DFT results

We ran PBEsol+DMFT on NbO2 (R3m) and found that its largest screened d-shell local moment in the paramagnetic phase is 0.310 μ_B, its largest equal-time local magnetic moment of any d shell is 1.491 μ_B and its QP mass enhancement is 1.303.
We ran PBEsol+DMFT on Zn substituting for Co in D019 WCo3 (P63/mmc) (1 in 18) and found that its largest screened d-shell local moment in the paramagnetic phase is 0.232 μ_B and its largest equal-time local magnetic moment of any d shell is 1.459 μ_B.
When Al4NiCo5Ti2 (I4/mmm) (under uniaxial strain of +0.5% in the [001] direction) is calculated with PBEsol+DMFT, the largest screened d-shell local moment in the paramagnetic phase is 0.309 μ_B, the largest equal-time local magnetic moment of any d shell is 1.590 μ_B and the QP mass enhancement is 1.482.
When FeIr7 (Fm-3m) is calculated with PBEsol+DMFT (remark: not the ground state), the largest screened d-shell local moment in the paramagnetic phase is 1.595 μ_B, the largest equal-time local magnetic moment of any d shell is 2.337 μ_B and the QP mass enhancement is 1.558.